Simulation summary

According to r2SCAN+U+rVV10, tetragonal Mn2Ti2O5Br2 (I4/mmm) has a Ti–O nearest-neighbor distance of 1.80 Å, a Mn–O nearest-neighbor distance of 2.25 Å and a Mn–Br nearest-neighbor distance of 2.94 Å.
According to r²SCAN, rhombohedral Li3DySe3 (R-3) has a Li–Se nearest-neighbor distance of 2.54 Å and a Dy–Se nearest-neighbor distance of 2.85 Å.
At the HSE level, the C-F pair (C_Si–F_i) in zincblende Si0.5Ge0.5 (F-43m) (alloy in an ordered configuration) (remark: C_Si–F_i(-1) can rearrange into a lower defect; C_Si(0) can rearrange into a lower defect; F_i can rearrange into a lower defect) shows a binding energy (positive means attraction) for E_F at the CBM of -0.18 eV.
According to r2SCAN+rVV10 with HSE06 band edges, Ge-site As in rhombohedral germanium telluride has a N_unpaired (q = +1) of 0.00 and a N_unpaired (q = 0) of 1.
According to r²SCAN, rhombohedral TiZn3Ga3 (R-3m) has a Drude plasma energy ħΩ_p of 4.98 eV, a v_F,rms of 7.20 ×10⁵ m/s, a λ × ρ_0 of 16.6 ×10⁻¹⁶ Ω m², a minimum plasma energy ħω_p of 4.51 eV, a maximum plasma frequency of 5.20 eV and a resistivity × MFP along the best axis of 16.2 ×10⁻¹⁶ Ω m².
At the rev-vdW-DF2 level, monoclinic Zr2TiPtS8 (P2/m) (ε_[010] = +1.2%, uniaxial) (remark: doubtful: the gap is so narrow that the bands may be inverted) shows a reciprocal of the direction-averaged inverse hole effective mass of 0.635 m₀.
At the r²SCAN level, monoclinic Li4Sr3Ge2N6 (C2/m) shows an average Bader charge of Li of 0.86 e, an average Bader charge of Sr of 1.46 e, an average Bader charge of Ge of 1.82 e and an average Bader charge of N of -1.92 e.
According to r²SCAN, hexagonal AgZn5 (P-62m) has a density of states within about 0.2 eV of the Fermi energy of 0.146 states/eV per atom, a ħω_p (directional average) of 6.766 eV, an unscreened plasma energy in the basal plane of 6.050 eV, an intraband plasma energy for polarisation parallel to the c axis of 8.008 eV, a direction-averaged resistivity scaling figure of merit (ρ_0λ) of 14.72 10⁻¹⁶ Ω m² and a (ρλ)_ab of 17.39 10⁻¹⁶ Ω m².
At the r2SCAN with HSE06 band edges level, a H-site vacancy in rhombohedral K2Sn(NH2)6 (R-3) (Wyck. 18f, x/a = 0.04, y/b = 0.76, z/c = 0.3) shows a ZPL for capture of a valence-band hole (initial charge state -1) of 2.72 eV, a reorganisation energy λ for hole capture by a centre of charge -1 of 0.85 eV, an average phonon energy ⟨ħω⟩ for hole trapping at a defect of charge -1 of 60 meV, a lower bound on the electron–phonon coupling strength (Huang–Rhys S) for hole capture at defect charge -1 of 14.3, a classical nonradiative hole-trapping barrier (defect charge -1 before capture) of 1.02 eV and an emission peak energy for radiative hole capture in charge state -1 of 1.87 eV.
According to r²SCAN, V4CAs2 (Pbam) (remark: metallic, and in good metals electrons carry most of the heat) has a ratio of bulk modulus to shear modulus of 1.46, a longitudinal elastic wave velocity (v_l) of 6.70 km s⁻¹, a shear-wave speed c_s of 4.00 km s⁻¹, an average acoustic velocity of 4.43 km s⁻¹, a characteristic Debye temperature Θ of 560 K and a minimum phonon thermal conductivity of 1.5 W/m-K.
At the r²SCAN level, Sn-119 Mossbauer data on rhombohedral In6Ga8Sn (R-3) shows a Sn IS vs. CaSnO3 or SnO2 of 2.59 mm/s, a Sn quadrupole splitting of 0.56 mm/s, an electric field gradient V_zz at Sn of -6.74 ×10²¹ V/m² and a Sn-site field-gradient asymmetry parameter of 0.00.
According to r²SCAN, monoclinic Sm2Tc3Si4 (P21/c) has a V/N of 16.6 Å³/atom.
At the r2SCAN+rVV10 with HSE06 band edges level, a film of ScNiBi(110) [F-43m] on In4Te3(010) [Pnnm] shows a valence band offset E_v(ScNiBi) − E_v(In4Te3) of 0.19 eV and a conduction band offset E_c(ScNiBi) − E_c(In4Te3) of -0.08 eV.
According to r²SCAN, orthorhombic calcium pyroniobate (Cmc21) has a dominant Raman mode frequency of 226 cm^-1, an area percentage of the strongest Raman peak of 11, a scattering efficiency of the strongest Raman-active phonon of 210 ×10⁻⁹ per cm per sr, a Raman scattering efficiency dS/dΩ summed over all modes of 2000 ×10⁻⁹ per cm per sr and a Tr(ε_∞)/3 of 4.38.
At the r²SCAN level, orthorhombic Mg3FeRh4 (Pmmm) shows a modulus of rigidity (G) of 76.0 GPa, a Young modulus of 194 GPa, a Poisson's ratio ν of 0.27, a crystal density of 7.82 g/cm3, an incompressibility K of 143 GPa and a universal anisotropy index A^U of 0.17.
According to PET-OMat-S (machine-learned potential), Zn3SSeTe (Imm2) has a lowest Γ-point phonon frequency excluding acoustic modes (imaginary reported as negative) of 53.45 cm^-1, an average κ_L at 300 K of 9.111 W/m-K and an average κ_L at 300 K (isotopically pure) of 9.418 W/m-K.
At the r2SCAN+U level, tetragonal HfVO4 (I41md) shows a modulus of rigidity (G) of 102 GPa, a Young modulus of 256 GPa, a Poisson's ratio ν of 0.26, a crystal density of 7.22 g/cm3, an incompressibility K of 175 GPa and a universal anisotropy index A^U of 1.4.
According to r²SCAN, Th6AsP2S3 (C2/m) has a CIE L* of 74, a CIELAB a* (+ red, − green) of 7, a CIELAB yellow-blue coordinate b* of 47 and a metric chroma C*_ab of 48.
At the r²SCAN level, RuRh2Pt6 (C2/m) shows a lattice constant a of 8.707 Å, a cell parameter along the b axis of 3.893 Å, a c-axis lattice parameter of 8.247 Å, a crystal density of 18.51 g/cm3, an average nearest-neighbour interatomic distance of 2.730 Å and a β angle of the conventional unit cell of 108.5 deg.
According to r²SCAN, rhombohedral K2Ta4O11 (R-3c) (T = 300 K) has a cubic-to-harmonic force ratio in percent at classical thermal displacements of 13, a 4ph percentage of the scattering rate of heat-carrying modes of 23 and a coherence contribution to lattice thermal conductivity in percent of 34.
According to r²SCAN, hexagonal Zr2CP (P63/mmc) has an elastic stiffness constant C11 of 310 GPa, an elastic stiffness constant C12 of 95.2 GPa, an elastic stiffness constant C13 of 114 GPa, an elastic stiffness constant C33 of 363 GPa and an elastic stiffness constant C44 of 149 GPa.
According to r2SCAN+rVV10, rhombohedral Tl4Sc3NpTe8 (R-3m) has a distance to the convex hull of 13 meV per atom, a cohesive energy of 3.99 eV per atom, a crystal density of 7.11 g/cm3 and a formation energy with SOC of -1.002 eV per atom.
According to r²SCAN, Mg3Ni2Ir3B (P-62m) has a modulus of rigidity (G) of 79.5 GPa, a Young modulus of 208 GPa, a Poisson's ratio ν of 0.30, a crystal density of 11 g/cm3, an incompressibility K of 177 GPa and a universal anisotropy index A^U of 0.02.
At the r2SCAN+rVV10 level, SrCaTe2 (R-3m) (at 600 K) shows a lattice thermal conductivity κ_L in the a direction of 3.0 W/m-K, a lattice contribution to the b-axis thermal conductivity of 3.0 W/m-K and a lattice thermal conductivity κ_l in the c direction of 3.3 W/m-K.
At the r²SCAN level, Y2Ir2Cu (Immm) shows an electron–phonon coupling constant λ of 0.47, a proportion of the total e-ph coupling strength λ carried by the three lowest-lying branches of 40 %, a superconducting transition temperature of 0.62 K, an anisotropic T_c of 0.93 K, a T_c^McMillan of 0.70 K and an Allen–Dynes T_c of 0.71 K.
At the r2SCAN + SOC level, triclinic C16H16Cl2GaNO3 (P-1) shows a valence-band spin-splitting energy of 0.00 meV, a spin-splitting parameter α of the valence band of 0.00 eV Å, a magnitude of the conduction-band spin splitting of 0.00 meV and a spin-splitting coefficient α_CB of 0.00 eV Å.
According to r2SCAN with HSE06 band edges, Sm-site Zr in rhombohedral samarium oxyfluoride (R-3m) (at the defect's most favorable μ limit) has a formation energy at the VBM for charge state +1 of -3.85 eV, a formation energy at the VBM for charge state 0 of 1.46 eV and a formation energy at the VBM for charge state -1 of 6.96 eV.
At the r²SCAN level, monoclinic vanadium oxydifluoride (Cc) shows a highest spin magnetic moment among all atomic sites of 0.818 μ_B.
At the r²SCAN level, the (0001) surface of Nb5Si3B (P63/mcm) (ending in Nb2B over Nb3Si3) shows an E_vac − E_F of 3.12 eV.
According to r²SCAN, orthorhombic BaCuF5 (Imma) has a barium 5p occupation number per atom of 5.9, a VBM-referenced center of mass of the occupied Ba 5p partial DOS of -9.14 eV, a copper 3d occupation number per atom of 8.7, a VBM-referenced center of mass of the occupied Cu 3d partial DOS of -3.37 eV, a fluorine 2p occupation number per atom of 5.7 and a VBM-referenced center of mass of the occupied F 2p partial DOS of -1.96 eV.
According to r2SCAN+rVV10, monolayer MoSi2N4 on Hf(0001) has a work of adhesion W_adh for rigid separation of 0.407 J/m2, a WF of the contact of 4.468 eV and a vacuum level change (sheet-covered minus bare surface) of -0.898 eV.
At the r²SCAN level, orthorhombic MgNi3In2 (Cmmm) shows a Ni–In nearest-neighbor distance of 2.62 Å and a Mg–Ni nearest-neighbor distance of 2.67 Å.